Computed values

Crystal, Method, Rms displacement along one axis at 298 K (Nd) [Å], Rms displacement along one axis at 298 K (Sn) [Å], Rms displacement along one axis at 298 K (O) [Å]
pyrochlore Nd2Sn2O7, r²SCAN, 0.072, 0.053, 0.074